Calculated properties

Compound & Space group & Theory & Cell volume V (10 atoms) [Å³] \\
\hline
MgGa$_{2}$Al$_{2}$ intermetallic & I4/mmm, #139 & r2SCAN & 185.8 \\